| compound | space group | case | method | result |
|---|---|---|---|---|
| Rh4IrB4 | P63/mmc, hexagonal | - | r2SCAN | computed VBM–CBM gap 0.00 eV |
| hcp Zn | P63/mmc, hexagonal | at a pressure of 12 GPa | PBEsol | frequency of the lowest Γ-point optical mode (negative values denote imaginary frequencies) 90.65 cm^-1 |
| ScAsTe | P4/nmm, tetragonal | - | PBE | ρ 6.11 g/cm3; E_hull (compound itself excluded from the hull) 18 meV per atom; cohesive energy 4.14 eV atom⁻¹; total density of states (TDOS) at EF 0.34 per eV per atom |
| CuCd | P4/mmm, tetragonal | fixed PdCd cell | MS2 | density of states within about 0.2 eV of the Fermi energy 0.272 states/eV per atom |
| NiCoF6 | C2/m, monoclinic | - | r2SCAN+U | largest site-resolved magnetic moment 3.07 μB; Js 0.00 T |
| Li11Ge2Si2 | C2/m, monoclinic | - | r2SCAN+rVV10 | ρ 2.08 g/cm3; cohesive energy 2.62 eV atom⁻¹; total density of states (TDOS) at EF 0.202 per eV per atom |
| Li2HgSiSe4 | I-42m | - | HSE06 | total magnetic moment per atom 0.00 Bohr magnetons per atom |
| Li2AuAlAs2(11-20) slab | R3m, rhombohedral | d_slab = 8.5 Å | PBEsol | computed minimum direct band gap 0.881 eV |
| B2 YZn | Pm-3m | -3% uniaxial strain along [001] | r2SCAN | frequency of the lowest Γ-point optical mode (negative values denote imaginary frequencies) 149.9 cm^-1 |
| cubic perovskite AgNiF3 | Pm-3m | - | r2SCAN | ρ 6.08 g/cm3; E_hull (compound itself excluded from the hull) 23 meV per atom; cohesive energy 3.84 eV atom⁻¹ |
| Na2TiWO6 | R3, rhombohedral | - | HSE06 | cell volume per atom 11.2 Å3/atom |
| Ba2AmZrO6 | P4/mmm, tetragonal | - | r2SCAN | largest site-resolved magnetic moment 4.48 μB; Js 0.00 T |